DFT results

We ran r²SCAN+U on orthorhombic NbCoBiO5 in #55 and found that its volume of the unit cell is 422.1 Å³, its number of atoms in the cell is 32 and its volume per atom is 13.19 Å³.